Calculated properties

Q: What does HSE06 give for Cs₄RbKBi₂ (P-6, No. 174)?
A: The calculated band gap is 0.41 eV.

Q: What does HSE06 give for Rb₂InBiI₆ (R3, No. 146) (P = 2 GPa)?
A: The calculated band gap is 1.26 eV.

Q: What does HSE06 give for SrMn₃P₂ (C2/m, No. 12)?
A: The calculated band gap is 0.00 eV.

Task: estimate the LDA result for La₃As₂S (Immm, No. 71).
Answer: calculated band gap 0.00 eV